Simulation summary

Ba2GdO3Br in P4/nmm by r2SCAN → average partial charge on barium by Bader partitioning 1.53 e, average partial charge on gadolinium by Bader partitioning 2.03 e, average partial charge on oxygen by Bader partitioning -1.43 e, average partial charge on bromine by Bader partitioning -0.79 e
Ba4AgAu3 in Pm by r2SCAN → average partial charge on barium by Bader partitioning 1.17 e, average partial charge on silver by Bader partitioning -0.93 e, average partial charge on gold by Bader partitioning -1.25 e
RhCuAuZn in Pmmm by r2SCAN → average partial charge on rhodium by Bader partitioning -0.30 e, average partial charge on copper by Bader partitioning 0.26 e, average partial charge on gold by Bader partitioning -0.51 e, average partial charge on zinc by Bader partitioning 0.55 e
SrAgAuZn2 in Imm2 by r2SCAN → average partial charge on strontium by Bader partitioning 1.43 e, average partial charge on silver by Bader partitioning -0.34 e, average partial charge on gold by Bader partitioning -1.04 e, average partial charge on zinc by Bader partitioning -0.02 e
Y2Ni3ZnSn4 in P-4m2 by r2SCAN → average partial charge on yttrium by Bader partitioning 1.70 e, average partial charge on nickel by Bader partitioning -0.70 e, average partial charge on zinc by Bader partitioning -0.08 e, average partial charge on tin by Bader partitioning -0.30 e
K2Mg3Cl8 in C2/m by r²SCAN+rVV10 → average partial charge on potassium by Bader partitioning 0.87 e, average partial charge on magnesium by Bader partitioning 1.74 e, average partial charge on chlorine by Bader partitioning -0.87 e
Y3AgSnSe7 in P6_3 by r2SCAN → average partial charge on silver by Bader partitioning 0.19 e, average partial charge on yttrium by Bader partitioning 1.99 e, average partial charge on tin by Bader partitioning 1.29 e, average partial charge on selenium by Bader partitioning -1.06 e
Na3Al(PO4)2 in C2/m by r2SCAN → average partial charge on sodium by Bader partitioning 0.89 e, average partial charge on aluminum by Bader partitioning 2.62 e, average partial charge on phosphorus by Bader partitioning 3.88 e, average partial charge on oxygen by Bader partitioning -1.63 e